Computed values

formula; symmetry; case; theory; remark; result; measured
Ca2Ge3InPt2; Cm; -; r²SCAN; -; "distance to the convex hull 65 meV atom⁻¹; cohesive energy Ec 4.43 eV atom⁻¹; D(EF) 0.36 per eV per atom; γ_bare 6.72 mJ/(mol K²); calculated density 8.35 g/cm³; energy of formation including the spin-orbit interaction -0.724 eV atom⁻¹"; -
CsGdMo2O8; P2/c; -; r²SCAN; -; "vibrational entropy S_vib at T = 50 K 42 J/(mol K); vibrational entropy S_vib at T = 100 K 107 J/(mol K); vibrational entropy S_vib at T = 200 K 216 J/(mol K); vibrational entropy S_vib at T = 298 K 300 J/(mol K); vibrational entropy S_vib at T = 600 K 478 J/(mol K); vibrational entropy S_vib at T = 1000 K 623 J/(mol K)"; -
Ca2MgCu3; P63/mmc; -; r²SCAN; -; "distance to the convex hull 89 meV atom⁻¹; cohesive energy Ec 2.95 eV atom⁻¹; D(EF) 0.61 per eV per atom; γ_bare 8.64 mJ/(mol K²); calculated density 4.21 g/cm³"; -
RuSbS; P21/c; -; r²SCAN; -; "average atomic volume at 300 K 18.64 Å³/atom; density ρ at T = 300 K 7.57 g/cm³; static bulk modulus B0 143 GPa; bulk modulus B at 0 K 140 GPa; bulk modulus B at 300 K 138 GPa; constant-pressure heat capacity at 300 K 67.5 J/(mol K)"; density = 7.76 g/cm³ (arsenopyrite type, 298 K, X-ray density)
C3Nb4S3Ta2; C2/c; -; r²SCAN; -; "distance to the convex hull 62 meV atom⁻¹; cohesive energy Ec 7.02 eV atom⁻¹; D(EF) 0.43 per eV per atom; γ_bare 12.1 mJ/(mol K²); calculated density 8.70 g/cm³; energy of formation including the spin-orbit interaction -0.905 eV atom⁻¹"; -
Ir3LaRh2; P6/mmm; -; PBEsol+DMFT; -; coefficient of the T-linear term in the electronic heat capacity 18.090 mJ/(mol K²); -
Cu3Sn with Ag on 6 of 30 Cu sites and Ga on 2 of 10 Sn sites; -; -; r²SCAN; it fails the test of stability; "excess volume relative to the pure elements -7.54 %; ΔHf 0.00910 eV/atom; energy relative to competing phases 0.049 eV/atom"; -
BaFe2O6Sr2; I4/mmm; -; r2SCAN+U; -; "vibrational entropy S_vib at T = 50 K 19 J/(mol K); vibrational entropy S_vib at T = 100 K 74 J/(mol K); vibrational entropy S_vib at T = 200 K 183 J/(mol K); vibrational entropy S_vib at T = 298 K 268 J/(mol K); vibrational entropy S_vib at T = 600 K 442 J/(mol K); vibrational entropy S_vib at T = 1000 K 579 J/(mol K)"; -
CoMn2Pt; Cmmm; on the lattice of Mn2CoNi; PBEsol+DMFT; -; coefficient of the T-linear term in the electronic heat capacity 25.076 mJ/(mol K²); -
Ag6PdF12; R-3; -; r²SCAN; -; "constant-volume heat capacity at 50 K 154 J/(mol K); constant-volume heat capacity at 100 K 283 J/(mol K); constant-volume heat capacity at 200 K 393 J/(mol K); constant-volume heat capacity at 298 K 431 J/(mol K); constant-volume heat capacity at 600 K 462 J/(mol K); constant-volume heat capacity at 1000 K 469 J/(mol K)"; -
CoEr2Ge2; C2/m; -; r²SCAN; -; "distance to the convex hull 15 meV atom⁻¹; D(EF) 0.50 per eV per atom; γ_bare 5.85 mJ/(mol K²); calculated density 9.39 g/cm³; net magnetisation without the 4f contribution 0.00 μB per formula unit"; -
C3Cr4N3V2; P3m1; -; PBEsol+DMFT; -; coefficient of the T-linear term in the electronic heat capacity 12.84 mJ/(mol K²); -
As2HfNi(100) slab; P4/nmm; 7.6 Å film; PBEsol+DMFT; -; coefficient of the T-linear term in the electronic heat capacity 7.416 mJ/(mol K²); -
PdSc; Cmcm; -; r²SCAN; -; "distance to the convex hull 35 meV atom⁻¹; cohesive energy Ec 4.94 eV atom⁻¹; D(EF) 0.67 per eV per atom; γ_bare 3.14 mJ/(mol K²); calculated density 6.76 g/cm³"; PdSc (CsCl type, Pm-3m): Sommerfeld coefficient = 3.68 mJ/(mol K²)
Ba2IrO12Rh3; R3m; -; r²SCAN; -; "distance to the convex hull 94 meV atom⁻¹; cohesive energy Ec 4.73 eV atom⁻¹; D(EF) 0.43 per eV per atom; γ_bare 18.2 mJ/(mol K²); calculated density 6.43 g/cm³; energy of formation including the spin-orbit interaction -1.318 eV atom⁻¹"; -
CeF8V2; C2/m; -; r2SCAN+U; -; "distance to the convex hull 119 meV atom⁻¹; D(EF) 0.36 per eV per atom; γ_bare 9.3 mJ/(mol K²); calculated density 4.40 g/cm³"; -
CrNbO6Ti; P3; -; a learned potential, harmonic, at constant volume, on a structure that the potential relaxed and DFT didn't; -; constant-volume heat capacity CV at 298 K (MLIP, harmonic approximation) 162.9 J/(mol K); -
non-crystalline Ta0.6Ti0.4O2.3; -; -; r2SCAN+rVV10; a learned potential made the glass; "vibrational entropy at 300 K 2.27 k_B per atom; zero point energy EZP 73.2 meV atom⁻¹"; -
Pt6AuIn; P4/mmm; -; r²SCAN; -; "distance to the convex hull 36 meV atom⁻¹; cohesive energy Ec 5.17 eV atom⁻¹; D(EF) 0.94 per eV per atom; γ_bare 17.68 mJ/(mol K²); calculated density 19.25 g/cm³; energy of formation including the spin-orbit interaction -0.164 eV atom⁻¹"; -
BCa2Ru2Si2; C2/m; -; r²SCAN; -; "distance to the convex hull 31 meV atom⁻¹; cohesive energy Ec 5.27 eV atom⁻¹; D(EF) 0.31 per eV per atom; γ_bare 5.18 mJ/(mol K²); calculated density 4.66 g/cm³"; -
Ga2NiRh4Y; P4/mmm; -; r²SCAN; -; "distance to the convex hull 50 meV atom⁻¹; cohesive energy Ec 5.14 eV atom⁻¹; D(EF) 0.25 per eV per atom; γ_bare 4.64 mJ/(mol K²); calculated density 9.89 g/cm³"; -
CaY3Co8P8; P4/mmm; -; r²SCAN; -; "distance to the convex hull 0.0 meV atom⁻¹; cohesive energy Ec 4.96 eV atom⁻¹; D(EF) 0.37 per eV per atom; γ_bare 17.4 mJ/(mol K²); calculated density 6.18 g/cm³"; -
Au11BaPd; C2/m; -; r²SCAN; -; "distance to the convex hull 11 meV atom⁻¹; cohesive energy Ec 3.61 eV atom⁻¹; D(EF) 0.28 per eV per atom; γ_bare 8.6 mJ/(mol K²); calculated density 15.78 g/cm³; energy of formation including the spin-orbit interaction -0.240 eV atom⁻¹"; -
Sr4FeRuO8; Cmmm; -; r2SCAN+U; -; "vibrational entropy S_vib at T = 50 K 22 J/(mol K); vibrational entropy S_vib at T = 100 K 90 J/(mol K); vibrational entropy S_vib at T = 200 K 225 J/(mol K); vibrational entropy S_vib at T = 298 K 333 J/(mol K); vibrational entropy S_vib at T = 600 K 552 J/(mol K); vibrational entropy S_vib at T = 1000 K 725 J/(mol K)"; -